First-principles data

According to r²SCAN, the (001) surface plane of MoCrAl$_{2}$B$_{2}$ (Amm2) (nonmagnetic calculation) has a surface formation energy of 1.82 J m⁻².
According to GGA-PBEsol, the (023) surface of Zr4SiN2 (Cmcm) has a surface formation energy of 2.05 J m⁻².
According to r²SCAN, the (010) surface plane of K$_{3}$AuSn$_{4}$ (Pmmn) (outermost layer K, subsurface Sn) has a surface formation energy of 0.30 J m⁻².
According to GGA-PBEsol, the (110) surface of VIrCuGa (F-43m) (18.9 Å film) has a surface formation energy of 1.97 J m⁻².
At the r²SCAN level, the (11-2) surface of Ga5Al7O17 (Cm) (remark: perhaps lowered by a distortion) shows a surface formation energy of 1.24 J m⁻².
According to HSEsol, the (11-20) surface plane of KTlI$_{2}$ (R-3m) (thickness t = 7.4 Å) (remark: doubtful: it includes the strain energy of another functional's geometry) has a surface formation energy of 0.18 J m⁻².
At the r²SCAN level, the (-111) surface plane of Sr$_{3}$Al$_{3}$N$_{5}$ (P-1) shows a surface formation energy of 1.18 J m⁻².
According to r²SCAN, the (112) surface plane of LaNi$_{2}$B$_{2}$C (I4/mmm) (outermost layer B, subsurface LaNi$_{2}$C) has a surface formation energy of 1.31 J m⁻².
At the r²SCAN level, the (111) surface plane of antiperovskite Fe$_{3}$PtN shows a surface formation energy of 1.99 J m⁻².
At the r²SCAN level, the (101) surface plane of YNi$_{2}$B$_{2}$C (I4/mmm) (outermost layer a half-occupied layer of Y, subsurface Ni) shows a surface formation energy of 2.15 J m⁻².
According to r²SCAN, the (001) surface plane of Mn$_{4}$RuIr$_{2}$Ga (I-4m2) has a surface formation energy of 1.89 J m⁻².
At the r²SCAN level, the (10-11) surface plane of Mg$_{15}$Si (P-6m2) shows a surface formation energy of 0.68 J m⁻².
At the r2SCAN+rVV10 level, the (011) surface plane of anorpiment (As$_{2}$S$_{3}$) (outermost layer S, subsurface S, As, As and S) shows a surface formation energy of 0.32 J m⁻².
At the r2SCAN+rVV10 level, the (11-1) surface plane of K$_{2}$TeI$_{6}$ (P2$_{1}$/c) shows a surface formation energy of 0.20 J m⁻².
According to MEAM (force field), the (001) surface plane of Mn$_{5}$Fe$_{2}$ (C2/c) (thickness t = 9.4 Å) has a surface formation energy of 1.83 J m⁻².
At the PET-MAD-S 1.6 (machine-learned potential) level, the (11-20) surface of In2CuAu3Sn3 (P3m1) (6.9 Å film) shows a surface formation energy of 0.67 J m⁻².
According to r2SCAN+U+rVV10, the (001) surface of W2Mo3O15 (P21) has a surface formation energy of 0.38 J m⁻².
At the r²SCAN level, the (11-20) surface of LiPd6In8 (R-3) shows a surface formation energy of 0.98 J m⁻².
According to r2SCAN+rVV10, the (10-11) surface of Pt2CuSn4 (R-3m) has a surface formation energy of 0.96 J m⁻².
According to r²SCAN, the (110) surface plane of Ti$_{2}$CrCo (P4/mmm) (thickness t = 6.3 Å) (remark: doubtful) has a surface formation energy of 1.99 J m⁻².
At the r²SCAN level, the (102) surface of BeZnSi2P4 (I-42m) shows a surface formation energy of 1.04 J m⁻².
According to r2SCAN+rVV10, the (021) surface plane of Sr$_{2}$CdSbP (Cmc2$_{1}$) (remark: may be polar) has a surface formation energy of 0.84 J m⁻².
At the r²SCAN level, the (101) surface of Pr2HoSi2 (P4/mbm) shows a surface formation energy of 1.30 J m⁻².
At the r2SCAN+D3(BJ)-ATM level, the (001) surface plane of VIr$_{2}$ (I4$_{1}$/amd) (thickness t = 11.5 Å) shows a surface formation energy of 3.74 J m⁻².